First-principles data

| crystal | space group | case | method | result |
|---|---|---|---|---|
| Sr2Cu3O4Br2 | I4/mmm, #139 | at 300 K | r²SCAN | lattice thermal conductivity κ_L of an individual 100 nm crystallite along the a axis 3.9 W/(m·K); lattice thermal conductivity along the b axis within a single 100 nm grain 3.9 W/(m·K); lattice thermal conductivity along the c axis within a single 100 nm grain 0.88 W/(m·K) |
| Na3V(BO3)(PO4) | P2_1/m, #11 | - | r2SCAN + spin-orbit coupling | orbital magnetic moment of vanadium with spins along the b axis -0.038 μ_B |